| formula | space group | functional | volume of the unit cell [Å³] | number of atoms in the cell |
|---|---|---|---|---|
| LaCe2Sn3Bi6 | C2/m | MACE-MPA-0 (machine-learned potential) | 709.7 | 24 |